Calculated properties

crystal & symmetry & functional & mean Bader charge on scandium atoms [e] & mean Bader charge on hafnium atoms [e] & mean Bader charge on zinc atoms [e] \\
\hline
Sc$_3$HfZn$_2$ & P4/mmm, #123 & DFT-r2SCAN & 1.34 & -1.14 & -1.43 \\